phonons alone in r2SCAN, at 300 K gives RuRh<sub>3</sub>Al<sub>4</sub> [Im-3m] (spin-orbit: if heavy) a phonon-limited electrical resistivity at room temperature (r2SCAN, including any spin-orbit correction) of 3.03 μΩ cm and an electron λ<sub>mfp</sub> (300 K, r2SCAN, any SOC correction applied) of 63.3 nm.
phonons alone in r2SCAN, at 300 K gives ZrNbCuSi<sub>2</sub>As<sub>2</sub> [P4/nmm] (spin-orbit: if heavy) a phonon-limited electrical resistivity at room temperature (r2SCAN, including any spin-orbit correction) of 51.61 μΩ cm and an electron λ<sub>mfp</sub> (300 K, r2SCAN, any SOC correction applied) of 6.2 nm.
phonons alone in r2SCAN, at 300 K predicts that Ti<sub>2</sub>NiAl<sub>4</sub>Si [Pmmm] (spin-orbit: if heavy) has a phonon-limited electrical resistivity at room temperature (r2SCAN, including any spin-orbit correction) of 17.75 μΩ cm and an electron λ<sub>mfp</sub> (300 K, r2SCAN, any SOC correction applied) of 9.8 nm.
phonons alone in r2SCAN, at 300 K predicts that CaGaN [P4/nmm] (spin-orbit: if heavy) has a phonon-limited electrical resistivity at room temperature (r2SCAN, including any spin-orbit correction) of 14.09 μΩ cm and an electron λ<sub>mfp</sub> (300 K, r2SCAN, any SOC correction applied) of 17.8 nm.